DFT results

NaHgCl3 (sodium mercury chloride) [Pnma] by DFT-HSE06 → high-frequency relative permittivity 2.98, refractive index n 1.73, birefringence δ 0.079, below-bandgap Fresnel reflectance 0.071, α_e 12.3 Å³ per formula unit